DFT results

Q: What does r²SCAN give for Hf₆Pb₃C₄ [No. 194]?
A: The total magnetic moment per formula unit is 0.00 μB.

Task: estimate the r2SCAN+U+rVV10 result for SrPb₃Mn₄S₄Br₈ [No. 6].
Answer: net magnetic moment 0.00 μB per formula unit

Task: estimate the r2SCAN+U+rVV10 result for K₂Mo₂O₅(C₂O₄)₂·2H₂O [No. 14].
Answer: net magnetic moment 0.00 μB per formula unit

Q: What does r²SCAN give for MnPd₂As [No. 225]?
A: The total magnetic moment per formula unit is 4.38 μB.

Task: estimate the PBEsol result for Cs₂MgS₃ [No. 2].
Answer: total magnetic moment per formula unit 0.00 μB

Task: estimate the r²SCAN result for KSc8Zr12C16S2Cl6 [C2/m].
Answer: net moment per formula unit 0.00 μB

Q: What does r²SCAN give for B3 beryllium telluride?
A: The total magnetization per formula unit is 0.00 μ_B.

Q: What does r2SCANh give for Zn₃₁SnO₁₆S₁₆ [No. 5]?
A: The total magnetization per formula unit is 0.00 μ_B.

Task: estimate the r2SCANh result for kyawthuite (bismuth antimonate).
Answer: magnetic moment per formula unit 0.00 μB

Task: estimate the r2SCAN+rVV10 result for Ta₂Te₃S [No. 187].
Answer: magnetic moment 1.39 μB/formula unit

Q: What does r²SCAN give for K4Ti2NH2OF15 [P1]?
A: The net moment is 0.00 μB/formula unit.

Task: estimate the r2SCAN+rVV10 result for matlockite-type barium fluorochloride.
Answer: net magnetic moment 0.00 μB per formula unit